- monoclinic NaZnPO4 in P21/c, no. 14, point defect Mg_Na: r²SCAN with HSE06 band edges (remark: further charges may be stable) unpaired electron number in the q = +1 state 0.00, unpaired electron number in the q = 0 state 1